First-principles data

OFR2 run on Ta2AlCo5 (C222), +2.4% uniaxial strain along [100] finished: calculated band gap = 0.00 eV
r²SCAN and r²SCAN+rVV10 run on C4H12AgNS5 (Cc) finished: electronic contribution to the dielectric constant = 3.49, ε_ion = 1.09, refractive index n = 1.87, linear birefringence = 0.272, normal-incidence reflectivity from ε_∞ = 0.092, electronic polarizability volume = 30.5 Å³ per formula unit
r²SCAN+rVV10 run on R-3m Y2C(10-14) on Pnna GeAsSe(001) (remark: this method failed a lab check: work of separation) finished: work per unit area to separate the interface into two free surfaces = 2.16 J m⁻²
r²SCAN shifted to the HSE06 gap with spin–orbit coupling run on C₁₂H₁₂BIN₈Pb (P1̄) finished: long-wavelength refractive index = 1.81, electronic contribution to the dielectric constant = 3.28, 589 nm refractive index = 1.86, long-wavelength Δn = 0.084, birefringence (λ = 589 nm) = 0.109, V_d = 22